Computed values

According to r2SCAN meta-GGA, Cd4 Hg2 S4 Se1 Te1 (space group P1) has a longest distance from Cd to its first shell of neighbours of 2.813 Å.
At the HSE06 hybrid DFT level, Cd2 S1 Te1 (space group Pmn2_1) (at 1.5 GPa) shows a longest distance from Cd to its first shell of neighbours of 2.808 Å and a change in volume of -2.917 %.